Simulation summary

Q: What does r2SCAN+rVV10 give for orthorhombic molybdenum diphosphide (Pnnm)?
A: The magnetic moment is 0.00 μB/formula unit.

Q: What does r2SCAN+rVV10 give for Ba2Sr2Bi2I (R-3m) (remark: the magnetic order is undecided)?
A: The magnetic moment is 0.46 μB/formula unit.